Computed values

Task: estimate the DFT (r2SCAN) result for Ba2Sr8Ca (C2/m).
Answer: unit cell volume 1243 Å³ and number of atoms in the cell 22

Task: estimate the PET-MAD-S 1.6 (machine-learned potential) result for BaF4Hg (#166).
Answer: unit cell volume (hexagonal axes, Z = 3) 305.7 Å³ and volume per atom 16.98 Å³

Q: What does hybrid DFT (HSE06) give for NbO12Y6 (#148)?
A: The unit cell volume (hexagonal axes) is 766.1 Å³, the number of atoms in the cell is 57 and the volume per atom is 13.44 Å³.

Task: estimate the DFT (PBEsol) result for BaPbRu2O6 (P42/mcm).
Answer: unit cell volume (Z = 2) 247.2 Å³

Q: What does HSE12s give for Zr2TiMg3 (P4/mmm)?
A: The unit cell volume is 124.4 Å³ and the number of atoms in the cell is 6.

Q: What does DFT (PBEsol) give for IOPSb2 (#129)?
A: The unit cell volume is 255.3 Å³ and the number of formula units Z is 2.

Q: What does r2SCAN+U give for F4MnNi (#109)?
A: The unit cell volume (24 atoms) is 290.6 Å³.

Task: estimate the DFT (PBEsol) result for Ag3Pd (#187).
Answer: unit cell volume 64.23 Å³, number of atoms in the cell 4 and volume per atom 16.06 Å³